Computed values

When Ni$_{2}$PtPd (P4/mmm) is calculated with r²SCAN, the conventional cell volume (4 atoms) is 52.02 Å³ and the volume per atom is 13.01 Å³.

When Ga6PAs5 (P3m1) is calculated with GFN1-xTB (tight binding), the conventional cell volume is 285.5 Å³, the number of atoms in the cell is 12 and the volume per atom is 23.79 Å³.

We ran r2SCAN+U on Ba$_{2}$BiCoO$_{5}$ (I4/mmm) and found that its conventional cell volume (Z = 4) is 570.2 Å³.

We ran DFT-LDA on Rb$_{3}$Mn$_{2}$Br$_{7}$ (I4/mmm) (remark: not the ground state) and found that its conventional cell volume (24 atoms) is 710.8 Å³.

When WRuNi$_{2}$ (I-4m2) is calculated with HISS, the conventional cell volume is 98.18 Å³, the number of formula units Z is 2 and the volume per atom is 12.27 Å³.

We ran GGA-PBEsol on Ni$_{5}$In$_{2}$ (Cccm) and found that its conventional cell volume (28 atoms) is 367.3 Å³ and its volume per atom is 13.12 Å³.

When Fe2CoNiGe8 (Immm) is calculated with SevenNet-0 (machine-learned potential), the conventional cell volume (24 atoms) is 410.9 Å³.

We ran r²SCAN on Pd$_{3}$Cu$_{4}$Be$_{8}$ (I4/mmm) and found that its conventional cell volume (30 atoms) is 305.1 Å³.

When niobium trisulfide-I is calculated with r2SCAN+rVV10, the conventional cell volume is 307.4 Å³ and the number of formula units Z is 4.

When LiNd$_{2}$I$_{3}$ (I4/mmm) is calculated with r²SCAN, the conventional cell volume is 407.4 Å³ and the number of formula units Z is 2.

When KTl$_{2}$PdCl$_{5}$ (P4/mmm) is calculated with HSE, the conventional cell volume is 270.0 Å³ and the number of formula units Z is 1.

When Sc$_{3}$Ru$_{2}$Ni (P4/mmm) is calculated with r²SCAN, the conventional cell volume (Z = 1) is 96.40 Å³.

We ran GFN1-xTB (tight binding) on B$_{6}$N$_{5}$P (R32) and found that its conventional cell volume (hexagonal axes) is 368.7 Å³ and its number of atoms in the cell is 36.

When SrCoN (Cmcm) is calculated with r²SCAN, the conventional cell volume (12 atoms) is 225.0 Å³.

We ran MACE-MPA-0 (machine-learned potential) on AgBiO$_{2}$ (R-3m) and found that its conventional cell volume (hexagonal axes, Z = 3) is 227.0 Å³ and its volume per atom is 18.92 Å³.

When Pb$_{2}$YF$_{7}$ (I4) is calculated with r2SCANh, the conventional cell volume is 1445 Å³ and the number of formula units Z is 10.

When stannite copper cadmium germanium selenide (I-42m) is calculated with HSE12s, the conventional cell volume (16 atoms) is 375.3 Å³.

When AlNbCl$_{8}$ (Cmcm) is calculated with r2SCAN+rVV10, the conventional cell volume is 1064 Å³ and the number of atoms in the cell is 40.

We ran vdW-DF3-opt2 on CsRbCdSnCl$_{6}$ (R3) and found that its conventional cell volume (hexagonal axes, Z = 3) is 913.7 Å³.

We ran MS2 on ZrAuLi$_{2}$ (Pmm2) and found that its conventional cell volume (Z = 1) is 71.57 Å³.

When strontium titanate (Amm2) is calculated with GGA-PBE, the conventional cell volume is 123.1 Å³ and the number of atoms in the cell is 10.

When Te$_{2}$SO$_{3}$ (P2$_{1}$) is calculated with r2SCAN+rVV10, the conventional cell volume is 1388 Å³, the number of formula units Z is 12 and the volume per atom is 19.28 Å³.

We ran HSE on In2Ta4O11 (R-3c) and found that its conventional cell volume (hexagonal axes) is 1284 Å³ and its number of formula units Z is 6.

We ran GGA-PBEsol on CdIn$_{2}$GeN$_{4}$ (I-42m) and found that its conventional cell volume (16 atoms) is 227.4 Å³.

We ran r²SCAN on LuNi$_{3}$B$_{2}$ (Cmmm) and found that its conventional cell volume (48 atoms) is 508.8 Å³.

We ran HSE on Cs2SrZnBi2 (P-4m2) and found that its conventional cell volume (Z = 1) is 256.9 Å³.

We ran r²SCAN on PdAl$_{3}$ (P2$_{1}$/m) and found that its conventional cell volume is 125.0 Å³, its number of formula units Z is 2 and its volume per atom is 15.62 Å³.

We ran r²SCAN on Tl2InAlF6 (R-3) and found that its conventional cell volume (hexagonal axes, 30 atoms) is 507.3 Å³.

We ran r2SCAN+rVV10 on Ba6IrIn (C2/m) and found that its conventional cell volume is 828.5 Å³, its number of atoms in the cell is 16 and its volume per atom is 51.78 Å³.

When Ba3Fe2O6 (I4/mmm) is calculated with r²SCAN, the conventional cell volume is 341.9 Å³ and the number of formula units Z is 2.

We ran DFT-LDA on SnGe (P6$_{3}$mc) and found that its conventional cell volume (4 atoms) is 110.9 Å³.

When PtSn$_{3}$P$_{2}$ (P1) is calculated with r²SCAN, the conventional cell volume (12 atoms) is 275.4 Å³.